Simulation summary

Ti5ON4 (I4/m); r2SCAN meta-GGA; ρ(300 K) for 8 nm × 8 nm wire from r2SCAN 22.6 uOhm cm
hafnium mercury carbide Hf2HgC (R-3m); r2SCAN meta-GGA; ρ(300 K) for 8 nm × 8 nm wire from r2SCAN 29.6 uOhm cm
Ta9W intermetallic (Cmmm); r2SCAN meta-GGA; ρ(300 K) for 8 nm × 8 nm wire from r2SCAN 19.5 uOhm cm